First-principles data

gamma-titanium aluminide
functional: PBEsol
unit-cell volume: 31.53 Å³
number of atoms in the cell: 2

Sc₂ZnO (R3̄m)
functional: r²SCAN
unit-cell volume (hexagonal axes, 12 atoms): 182.8 Å³
volume per atom: 15.23 Å³

KMgSb (P4/nmm)
functional: r²SCAN
unit-cell volume: 191.6 Å³
number of atoms in the cell: 6
volume per atom: 31.94 Å³

K2Nb3SbO11 (C2/c)
functional: r²SCAN
unit-cell volume (68 atoms): 848.0 Å³

LaYSbTe (R3m)
functional: optB86b-vdW
unit-cell volume (hexagonal axes): 376.8 Å³
number of formula units Z: 3
volume per atom: 31.40 Å³

ZrRe₂ (Fd3̄m)
functional: r²SCAN
unit-cell volume (24 atoms): 417.1 Å³

Pb₃HfTi₂O₉ (Cmmm)
functional: MACE-MPA-0+D3(BJ) (machine-learned potential)
unit-cell volume (Z = 2): 389.7 Å³

SrYCuS₃ (Cmcm)
functional: r²SCAN
unit-cell volume (Z = 4): 522.8 Å³

CuAu-ordered Ga₂AsP
functional: PBE
unit-cell volume: 88.92 Å³
number of atoms in the cell: 4

SrRh2P2 (I4/mmm)
functional: r²SCAN
unit-cell volume: 184.5 Å³
number of formula units Z: 2
volume per atom: 18.45 Å³

olivine-type CaYGaO4 (Pnma)
functional: HSE06
unit-cell volume (Z = 4): 405.7 Å³
volume per atom: 14.49 Å³

BaSnHgO2Cl2 (Cm)
functional: mBEEF
unit-cell volume: 339.0 Å³
number of atoms in the cell: 14